Within r2SCAN, NdBi2O4I in P4/mmm is found to have a mean Nd on-site force constant of 192 N/m, a mean Bi on-site force constant of 188 N/m, a mean O on-site force constant of 138 N/m and a mean I on-site force constant of 39 N/m.
Within r2SCAN, Na3Eu(CO3)3 in Ama2 is found to have a mean Na on-site force constant of 50 N/m, a mean Eu on-site force constant of 215 N/m, a mean C on-site force constant of 887 N/m and a mean O on-site force constant of 384 N/m.
Cr2TeO6 in P42/mnm was studied in r2SCAN+U, where its mean Cr on-site force constant equals 368 N/m, its mean Te on-site force constant equals 697 N/m and its mean O on-site force constant equals 267 N/m.
Within r2SCAN+rVV10, ordered W$_{0.25}$Mo$_{0.75}$SeS in P3m1, trigonal is found to have a mean W on-site force constant of 399 N/m, a mean Mo on-site force constant of 384 N/m, a mean Se on-site force constant of 207 N/m and a mean S on-site force constant of 197 N/m.
Within r2SCAN, TiNb(PO$_4$)$_3$ (titanium niobium phosphate) in R3c, rhombohedral is found to have a mean Ti on-site force constant of 390 N/m, a mean Nb on-site force constant of 569 N/m, a mean P on-site force constant of 983 N/m and a mean O on-site force constant of 358 N/m.
cubic Cu$_3$B$_7$O$_{13}$Br was studied in r2SCAN, where its mean Cu on-site force constant equals 171 N/m, its mean B on-site force constant equals 529 N/m, its mean O on-site force constant equals 433 N/m and its mean Br on-site force constant equals 45 N/m.
MnGaSe$_3$ in Pnma, orthorhombic was studied in r2SCAN, where its mean Mn on-site force constant equals 106 N/m, its mean Ga on-site force constant equals 150 N/m and its mean Se on-site force constant equals 106 N/m.
Sr$_6$YCr(BO$_3$)$_6$ in R$\bar{3}$, rhombohedral was studied in r2SCAN+U, where its mean Sr on-site force constant equals 117 N/m, its mean Y on-site force constant equals 241 N/m, its mean Cr on-site force constant equals 374 N/m, its mean B on-site force constant equals 618 N/m and its mean O on-site force constant equals 304 N/m.
ZnS (zinc(II) sulfide) in P6$_3$mc, hexagonal was studied in r2SCAN, where its mean Zn on-site force constant equals 113 N/m and its mean S on-site force constant equals 156 N/m.
FeSO3 in R-3 was studied in r2SCAN+U, where its mean Fe on-site force constant equals 134 N/m, its mean S on-site force constant equals 671 N/m and its mean O on-site force constant equals 274 N/m.
Ca(NH$_2$)$_2$ (calcium diamide) in P2$_1$/c, monoclinic was studied in r2SCAN, where its mean Ca on-site force constant equals 124 N/m, its mean N on-site force constant equals 514 N/m and its mean H on-site force constant equals 249 N/m.
orthorhombic dicalcium germanide was studied in r2SCAN, where its mean Ca on-site force constant equals 64 N/m and its mean Ge on-site force constant equals 73 N/m.
Within r2SCAN+rVV10, BiInTe$_2$ in R3m, rhombohedral is found to have a mean Bi on-site force constant of 60 N/m, a mean In on-site force constant of 23 N/m and a mean Te on-site force constant of 54 N/m.
Within r2SCAN+U, Fe$_2$Pt$_2$O$_7$ in Fd$\bar{3}$m, cubic is found to have a mean Fe on-site force constant of 120 N/m, a mean Pt on-site force constant of 754 N/m and a mean O on-site force constant of 267 N/m.
Within r2SCAN, CaSeO$_3$ (calcium selenite) in P2$_1$/c, monoclinic is found to have a mean Ca on-site force constant of 112 N/m, a mean Se on-site force constant of 587 N/m and a mean O on-site force constant of 220 N/m.
SnNb$_3$S$_6$ in P6$_3$/mcm, hexagonal was studied in r2SCAN, where its mean Sn on-site force constant equals 41 N/m, its mean Nb on-site force constant equals 292 N/m and its mean S on-site force constant equals 168 N/m.
Ca2AlSbO6 in P21/c was studied in r2SCAN, where its mean Ca on-site force constant equals 134 N/m, its mean Al on-site force constant equals 262 N/m, its mean Sb on-site force constant equals 641 N/m and its mean O on-site force constant equals 221 N/m.
VO$_2$F (vanadium dioxide fluoride) in Cc, monoclinic was studied in r2SCAN, where its mean V on-site force constant equals 611 N/m, its mean O on-site force constant equals 278 N/m and its mean F on-site force constant equals 123 N/m.
m-hafnium dioxide was studied in r2SCAN, where its mean Hf on-site force constant equals 381 N/m and its mean O on-site force constant equals 232 N/m.
B1 lithium chloride was studied in r2SCAN, where its mean Li on-site force constant equals 25 N/m and its mean Cl on-site force constant equals 51 N/m.
Within r2SCAN+rVV10, Rb2MnCrS4 in Fddd is found to have a mean Rb on-site force constant of 27 N/m, a mean Mn on-site force constant of 132 N/m, a mean Cr on-site force constant of 311 N/m and a mean S on-site force constant of 124 N/m.
Within r2SCAN+rVV10, CaRe$_3$(OH)$_3$S$_4$·3H$_2$O in P$\bar{3}$, trigonal is found to have a mean Ca on-site force constant of 139 N/m, a mean Re on-site force constant of 616 N/m, a mean O on-site force constant of 452 N/m, a mean H on-site force constant of 256 N/m and a mean S on-site force constant of 183 N/m.
Sr4Ru3O10 in Cmce was studied in r2SCAN, where its mean Sr on-site force constant equals 102 N/m, its mean Ru on-site force constant equals 444 N/m and its mean O on-site force constant equals 160 N/m.
Within r2SCAN+U, InWO$_2$ in C2/m, monoclinic is found to have a mean In on-site force constant of 70 N/m, a mean W on-site force constant of 357 N/m and a mean O on-site force constant of 168 N/m.